{"compound": "SrPr11MgBr35", "space_group": "Pm", "method": "r2SCAN+rVV10", "volume of the conventional unit cell (48 atoms) [Å³]": 1455}
{"compound": "thorium dioxide (ThO2)", "space_group": "Fm-3m", "method": "PET-MAD-S 1.6 (machine-learned potential)", "unit cell volume [Å³]": 175.9, "number of formula units Z": 4}
{"compound": "iron(II) sulfide (FeS)", "space_group": "P63/mmc", "method": "r²SCAN", "volume of the conventional unit cell (4 atoms) [Å³]": 48.92}
{"compound": "ordered Cd0.25Hg0.5Zn0.25Te", "space_group": "P-4m2", "method": "r²SCAN", "cell volume (8 atoms) [Å³]": 268.6}
{"compound": "PdCo2IrGe2", "space_group": "P-6m2", "method": "PBE", "unit cell volume [Å³]": 82.22, "number of atoms in the cell": 6}
{"compound": "VWIrNi", "space_group": "Pmmm", "method": "r²SCAN", "conventional cell volume [Å³]": 53.20, "number of formula units Z": 1}
{"compound": "Pd2Cu10AgAu11", "space_group": "P4/mmm", "method": "r²SCAN", "unit cell volume [Å³]": 709.9, "number of atoms in the cell": 48}
{"compound": "LaGe30MoTe32", "space_group": "R3m", "method": "r2SCAN+rVV10", "volume of the unit cell (hexagonal axes, Z = 3) [Å³]": 5253}
{"compound": "Sr2SbBr", "space_group": "R-3m", "method": "BEEF-vdW", "unit cell volume (hexagonal axes) [Å³]": 462.9, "number of atoms in the cell": 12}
{"compound": "LaRuIrAsP", "space_group": "C222", "method": "PBEsol", "volume of the unit cell (20 atoms) [Å³]": 363.5}
{"compound": "TiSTe", "space_group": "P2/m", "method": "r2SCAN+D3(BJ)", "unit cell volume (Z = 2) [Å³]": 139.0}
{"compound": "tin selenide (SnSe)", "space_group": "Pnma", "method": "PBEsol", "cell volume (8 atoms) [Å³]": 205.5}
{"compound": "Bi3TeCl7", "space_group": "P3m1", "method": "r2SCAN+rVV10", "unit cell volume [Å³]": 357.6, "number of formula units Z": 1}
{"compound": "rubidium tungstate (Rb2WO4)", "space_group": "C2/m", "method": "HSE06", "volume of the conventional unit cell (28 atoms) [Å³]": 589.4}
{"compound": "Al4As3Bi", "space_group": "Amm2", "method": "PBEsol", "volume of the unit cell (16 atoms) [Å³]": 398.4}
{"compound": "Cd2Si2SbAs3", "space_group": "C2", "method": "r²SCAN", "volume of the conventional unit cell [Å³]": 407.2, "number of formula units Z": 2}
{"compound": "NiCuSi", "space_group": "P21/m", "method": "r²SCAN", "unit cell volume [Å³]": 70.38, "number of atoms in the cell": 6, "volume per atom [Å³]": 11.73}
{"compound": "Ta4Nb2Al7", "space_group": "R3m", "method": "SevenNet-l3i5 (machine-learned potential)", "volume of the conventional unit cell (hexagonal axes) [Å³]": 643.5, "number of atoms in the cell": 39}
{"compound": "Pd2ZnAl", "space_group": "P4/mmm", "method": "PET-OMat-S (machine-learned potential)", "unit cell volume (Z = 1) [Å³]": 58.08}
{"compound": "Cd2Sn2GeO8", "space_group": "C2/m", "method": "MACE-MPA-0 (machine-learned potential)", "unit-cell volume (Z = 2) [Å³]": 370.7}
{"compound": "La8Cu7O19", "space_group": "C2/c", "method": "r²SCAN", "unit cell volume [Å³]": 1772, "number of formula units Z": 4}
{"compound": "yttrium arsenide (YAs)", "space_group": "F-43m", "method": "HSE06", "unit-cell volume [Å³]": 268.7, "number of formula units Z": 4}
{"compound": "Ir4PtAl5", "space_group": "P4/mmm", "method": "PET-MAD-S 1.6 (machine-learned potential)", "remark": "doubtful: it relaxed to a cell whose proportions differ from the given one's by over 8%", "conventional cell volume (10 atoms) [Å³]": 136.7}
{"compound": "Sn3SiC2", "space_group": "P1", "method": "PBEsol", "unit cell volume [Å³]": 114.5, "number of formula units Z": 1}
{"compound": "Zr6O11", "space_group": "Pmm2", "method": "r²SCAN", "unit cell volume [Å³]": 201.8, "number of formula units Z": 1}
{"compound": "Hf3TaS6Te2", "space_group": "C2/m", "method": "r2SCAN+D3(BJ)", "cell volume V (24 atoms) [Å³]": 573.3, "volume per atom [Å³]": 23.89}
{"compound": "Ga7Al8BiSb16", "space_group": "P1", "method": "HSEsol", "cell volume V (32 atoms) [Å³]": 932.8}
{"compound": "La3ScS", "space_group": "Pm-3m", "method": "PBEsol", "unit-cell volume [Å³]": 164.5, "number of formula units Z": 1, "volume per atom [Å³]": 32.91}
{"compound": "Ga3AsP2O12", "space_group": "C2", "method": "r²SCAN", "unit cell volume [Å³]": 474.4, "number of formula units Z": 2}
{"compound": "ordered Mg0.5Cd0.5CoF4", "space_group": "Cmmm", "method": "r2SCAN+U", "cell volume [Å³]": 295.7, "number of atoms in the cell": 24, "volume per atom [Å³]": 12.32}
{"compound": "WMoN2", "space_group": "P-6m2", "method": "PBE", "volume of the unit cell [Å³]": 41.25, "number of formula units Z": 1}
{"compound": "NbPtCu2", "space_group": "P4/mmm", "method": "r²SCAN", "unit cell volume [Å³]": 57.66, "number of atoms in the cell": 4}